Calculated properties

Compound & Symmetry & Theory & Result \\
\hline
Ni12 P7 U2 & P-6 & DFT-r2SCAN & U 6d contribution to N(EF) in states per eV per U atom 0.43; U 5f contribution to N(EF) in states per eV per U atom 1.78; Ni 3d contribution to N(EF) in states per eV per Ni atom 0.60; P 3p contribution to N(EF) in states per eV per P atom 0.29 \\
Cu6 Ni6 Sc1 & Immm & DFT-r2SCAN & Sc 3d contribution to N(EF) in states per eV per Sc atom 0.33; Ni 3d contribution to N(EF) in states per eV per Ni atom 0.85; Cu 3d contribution to N(EF) in states per eV per Cu atom 0.13 \\